DFT results

[r²SCAN+rVV10, harmonic, at constant volume] Sn3Te4 (R-3m): harmonic heat capacity C_V at 298 K (r2SCAN) = 171.5 J/(mol K)
[r2SCAN] CoTi3Te6 (R-3): convex hull distance ΔE_hull = 51 meV atom⁻¹, energy of cohesion = 3.93 eV atom⁻¹, N(E_F) = 0.49 per eV per atom, bare Sommerfeld coefficient = 11.7 mJ/(mol K²), volumetric mass density = 6.49 g/cm3, formation energy with SOC = -0.688 eV atom⁻¹